A chemically disordered alloy of Cu$_{0.746}$Au$_{0.254}$ in Fm$\bar{3}$m, No. 225 was studied in r2SCAN meta-GGA, where its ⟨d$_{NN}$(Cu–Cu)⟩ equals 2.62 Å, its average first-neighbour Cu–Au interatomic distance equals 2.68 Å and its ⟨d$_{NN}$(Au–Au)⟩ equals 2.80 Å.
Within DFT-LDA, a neutral H interstitial in SrPtSb in P-6m2 (24-atom cell, from the pure elements) (remark: doubtful: it includes the strain energy of another functional's geometry) is found to have a formation energy of -0.40 eV.
trigonal CsPuMo$_2$O$_8$ in P$\bar{3}$m1, No. 164 was studied in r2SCAN meta-GGA, where its magnetization M equals 0.42 μB/atom.
Within r2SCAN meta-GGA, amorphous Fe77B15W8 (remark: a learned potential made the glass) is found to have a c$_v$ (harmonic, 100 K) of 0.199 J g⁻¹ K⁻¹, a c$_v$ (harmonic, 150 K) of 0.277 J g⁻¹ K⁻¹, a c$_v$ (harmonic, 200 K) of 0.322 J g⁻¹ K⁻¹, a c$_v$ (harmonic, 250 K) of 0.349 J g⁻¹ K⁻¹, a c$_v$ (harmonic, 300 K) of 0.366 J g⁻¹ K⁻¹ and a c$_v$ (harmonic, 400 K) of 0.386 J g⁻¹ K⁻¹.